Simulation summary

1. NaLuTe2 (R-3m): r2SCAN+rVV10 unit cell volume (hexagonal axes) 360.4 Å³, number of formula units Z 3
2. Fr4ZrSe4 (I-42m): r2SCAN+rVV10 unit cell volume 790.6 Å³, number of atoms in the cell 18, volume per atom 43.92 Å³